Calculated properties

With DFT (r2SCAN), we obtain for Au3 Ga1 La4 in Pmm2, No. 25 a resistivity times mean free path along worst axis of 41.3 ×10⁻¹⁶ Ω m².
With r2SCAN+U+rVV10, we obtain for Cl6 K1 Rb1 V1 in C2, No. 5 an effective density of valence states at 300 K of 1.3e+20 per cm³, a distance to the next valence band of its spin of 0.38 eV and a distance to the valence top of the other spin of 0.48 eV.
Calculations on famatinite Cu₃SbS₄ in I4̄2m, No. 121 with hybrid DFT (HSE06) yield a calculated band gap of 0.43 eV. Experiment gives Cu3SbS4 (I-42m) a band gap of 0.74 eV (famatinite, 298 K).
With r2SCAN with HSE06 band edges, we obtain for antisite Y on the Ga sublattice in Ga4 O15 Sr6 Y2 in C2, No. 5 (Wyckoff site 4c, atomic coordinates 0.01, 0.51, 0.23) a zero phonon line (electron capture at charge +1) of 3.82 eV, a relaxation energy (electron capture at charge +1) of 1.48 eV, a mean phonon energy (electron capture at charge +1) of 52 meV, a lower bound on the Huang Rhys factor (electron capture at charge +1) of 28.5, a classical barrier to nonradiative capture (electron capture at charge +1) of 0.93 eV and an emission peak if radiative (electron capture at charge +1) of 2.34 eV.
With DFT (r2SCAN), we obtain for Na2 O4 Pu1 in Pbam, No. 55 a magnetisation of 0.25 T.
With hybrid DFT (HSE06), we obtain for Ga on Al's site next to Zr on Al's site in α-Al2O3 in R-3c a metastable transition level above valence band (+1/0) of 6.15 eV, a metastable transition level below conduction band (+1/0) of 1.96 eV, a metastable transition level above valence band (0/-1) of 6.00 eV and a metastable transition level below conduction band (0/-1) of 2.11 eV.
Calculations on rock-salt ScS in Fm-3m with r2SCAN, from the Fermi surface yield a mean plasma frequency of 6.71 eV.
Calculations on Be3 N2 in R3̄c, No. 167 with an optimally tuned hybrid (PBE-based) yield a calculated excess of the least direct gap over the band gap, by the optimally tuned hybrid of 0.00 eV, a tuned share of exact exchange at short range of 27.0 % and a spread of the Wannier function that it's tuned on of 1.37 Å².
With r2SCAN+rVV10, we obtain for AsTe in I4/mmm a permittivity at 633 nm (ε1) of -28 and a permittivity at 633 nm (ε2) of 14.
With r2SCAN+U, we obtain for Cl8 Na6 Ti1 in R3̄m, No. 166 a net moment of 0.13 μB/atom.
Calculations on Ag4 Fr3 Rb1 in Pmmm, No. 47 with hybrid DFT (HSE06) yield a density of states within about 0.2 eV of the Fermi level of 0.060 states/eV per atom.
Calculations on IrSb/amorphous HfO₂ with r2SCAN with HSE06 band edges (remark: a learned potential made the glass; doubtful) yield a hole barrier of 3.09 eV.